Computed values

AlZnAsSe (R3m, No. 160) by derived from AMSET without the carriers' screening of phonons (r2SCAN's bands fitted to HSE06's, with spin-orbit coupling), and from the phonons' Boltzmann equation (r2SCAN) -> maximum n-type thermoelectric figure of merit at 900 K (κ_L scaled from 300 K) 0.222